First-principles data

Li₂MnCl₄ (space group Cmmm) | DFT-PBE (remark: other calculations of this phase find no net moment) | total magnetic moment: 5.00 μB/formula unit
Be₂Mn₂Al₃Rh₅Se₁₆ (space group P2) | DFT-r2SCAN | total magnetic moment: 0.00 μB/formula unit